Ti3IrPdIn3 [P-6, #174] by r2SCAN meta-GGA -> conventional cell volume (Z = 1) 143.7 Å³
MnHg2Tl2 [C2/m, #12] by r2SCAN meta-GGA -> cell volume V (10 atoms) 248.5 Å³
hafnium diphosphide [P2_1/m, #11] by r2SCAN+rVV10 -> unit-cell volume 97.80 Å³, number of atoms in the cell 6
SnGeSi2O8 [P1, #1] by GGA-PBEsol -> unit cell volume 192.7 Å³, number of formula units Z 1
MgRh2P [Pnma, #62] by r2SCAN meta-GGA -> cell volume 228.5 Å³, number of formula units Z 4
Al5C3N [P6_3/mmc, #194] by GGA-PBE -> unit cell volume (Z = 2) 203.4 Å³, volume per atom 11.30 Å³
NaCaLaI6 [P312, #149] by AM05 -> unit cell volume (Z = 1) 370.4 Å³
ordered Zr0.75Ti0.25O2 [P-43m, #215] by rigid-ion Morse (force field) -> volume of the conventional unit cell 133.0 Å³, number of atoms in the cell 12
Zr2Si3 [Fdd2, #43] by PET-OMAD-S (machine-learned potential) -> unit cell volume (40 atoms) 647.7 Å³
B5N2Sb2As [Cm, #8] by r2SCAN meta-GGA -> unit cell volume 235.3 Å³, number of formula units Z 2
OsAl2 [I4/mmm, #139] by HSE06 hybrid DFT -> conventional cell volume 82.38 Å³, number of formula units Z 2, volume per atom 13.73 Å³
Sn3SiGe4 [P3m1, #156] by GGA-PBEsol -> cell volume 213.4 Å³, number of formula units Z 1